| Formula | Space group | System | Method | Result | expt. |
|---|---|---|---|---|---|
| ZnFe3O6 | R3 | - | r²SCAN+U | V/N 10.1 Å³/atom | - |
| Cd3Mn2O5 | C2/m | - | r²SCAN+U | ρ 7.14 g cm⁻³ | - |
| rock-salt LiCl | Fm-3m | - | PBEsol | effective mass of electrons 0.46 m₀ | - |
| RbPb | I41/acd | treated as non-magnetic | r²SCAN+rVV10 | bulk elastic modulus 13 GPa | - |
| MgZnS2 | P3m1 | - | PBE | V/N 21.6 Å³/atom | - |
| Mn2VTe3 | R3m | - | PBE | largest atomic magnetic moment 4.18 μB; volume magnetization μ0M 0.25 T; spin polarization ratio at the Fermi energy (absolute value) 1 %; energy gain of the FM state over the most stable alternative spin configuration -137 meV per magnetic atom | - |
| LiMnO2 | Cm | - | r²SCAN+U+rVV10 | ρ 4.17 g cm⁻³; formation energy with respect to competing phases 40 meV/atom | LiMnO2 (orthorhombic, Pmmn): density 4.2 g/cm³ |
| cubic rubidium telluride | - | uniaxial strain ∥ [001]: -3% | PBEsol | bulk elastic modulus 13 GPa | - |
| CaPdCl6 | R-3 | - | r²SCAN+rVV10 | heat of formation -1.37 eV per atom | - |
| TiAg | P-3m1 | - | r2SCAN | resistivity ρ at 300 K 110.8 micro-ohm cm | - |
| SrN2 | I4/mmm | - | r2SCAN | lowest plasma energy ħω_p over all polarisations 4.28 eV; α_sol (flat surface) 14 %; plasmonic figure of merit −ε′/ε″ at 633 nm 8.60; optical reflectivity at a wavelength of 633 nm 91 %; visible light transmission (VLT) at 10 nm film thickness 86 % | - |
| RbAg3Se2 | P-3m1 | - | HSEsol | heat of formation -0.48 eV per atom | - |